Simulation summary

Task: estimate the DFT-r2SCAN result for BaAu (Pnma).
Answer: energy above hull 0.0 meV/atom, cohesive energy 3.52 eV/atom, states at Fermi level 0.64 per eV per atom, unenhanced Sommerfeld coefficient 3.00 mJ/(mol K²), density 8.29 g/cm³ and formation energy with spin-orbit coupling -0.779 eV/atom

Task: estimate the DFT-r2SCAN result for orthorhombic Ca3Cu2Zn9 (Immm).
Answer: energy above hull 27 meV/atom, cohesive energy 2.19 eV/atom, states at Fermi level 0.37 per eV per atom, unenhanced Sommerfeld coefficient 12.3 mJ/(mol K²) and density 5.62 g/cm³

Task: estimate the DFT-r2SCAN result for triclinic AgPdF6 (P-1).
Answer: vibrational entropy (50 K) 22.4 J/(mol K), vibrational entropy (100 K) 64.8 J/(mol K), vibrational entropy (200 K) 143.2 J/(mol K), vibrational entropy (298 K) 204.8 J/(mol K), vibrational entropy (600 K) 330.4 J/(mol K) and vibrational entropy (1000 K) 429.6 J/(mol K)

Task: estimate the DFT-r2SCAN result for cubic NaCl3 (Pm-3n).
Answer: energy above hull 325 meV/atom, cohesive energy 2.02 eV/atom, states at Fermi level 0.36 per eV per atom, unenhanced Sommerfeld coefficient 3.36 mJ/(mol K²) and density 2.64 g/cm³

Q: What does r2SCAN+rVV10 give for Ca4GeBr5 (C2/m)?
A: The energy above hull is 54 meV/atom, the cohesive energy is 3.89 eV/atom, the states at Fermi level is 0.26 per eV per atom, the unenhanced Sommerfeld coefficient is 6.0 mJ/(mol K²) and the density is 3.39 g/cm³.

Task: estimate the PBEsol+DMFT result for a thin film exposing the (010) face of HfCo6Zn5 (about 12 Å thick ({110} on the underlying cubic axes), with Hg for the outermost Zn).
Answer: electronic heat capacity coefficient γ 93.04 mJ/(mol K²)

Task: estimate the r2SCAN+rVV10 result for Cs2AgSbCl6 double perovskite (Fm-3m).
Answer: isochoric heat capacity (50 K) 143 J/(mol K), isochoric heat capacity (100 K) 203 J/(mol K), isochoric heat capacity (200 K) 235 J/(mol K), isochoric heat capacity (298 K) 242 J/(mol K), isochoric heat capacity (600 K) 248 J/(mol K) and isochoric heat capacity (1000 K) 249 J/(mol K)

Task: estimate the PBEsol+DMFT result for L12 TiAl3.
Answer: electronic heat capacity coefficient γ 5.852 mJ/(mol K²)

Task: estimate the PBEsol+DMFT result for tetragonal Sc3CoIn2(110) (P4/mmm) (9.0 Å film).
Answer: electronic heat capacity coefficient γ 16.902 mJ/(mol K²)

Q: What does PBEsol+DMFT give for rhombohedral PdSnS2 (R-3m)?
A: The electronic heat capacity coefficient γ is 6.604 mJ/(mol K²).

Task: estimate the PBEsol+DMFT result for Ti2TaSi6 (C222).
Answer: electronic heat capacity coefficient γ 6.822 mJ/(mol K²)

Q: What does DFT-r2SCAN give for BaCu2 (I41/amd)?
A: The energy above hull is 44 meV/atom, the cohesive energy is 3.26 eV/atom, the states at Fermi level is 0.46 per eV per atom, the unenhanced Sommerfeld coefficient is 3.24 mJ/(mol K²) and the density is 6.00 g/cm³.